Simulation summary

Q: What does Boltzmann equation in r2SCAN give for orthorhombic Tl2SnTe3 (space group Pnma)?
A: The r2SCAN average phonon linewidth-to-frequency ratio at 300 K is 9.4 %.